First-principles data

Task: estimate the r2SCAN+rVV10 result for strontium palladium antimonide (SrPdSb) [Pnma].
Answer: volume of the conventional unit cell 294.0 Å³ and number of atoms in the cell 12

Q: What does OFR2 give for the Hf-Ti-Au compound HfTiAu₂ [P4mm]?
A: The unit-cell volume is 70.79 Å³ and the number of formula units Z is 1.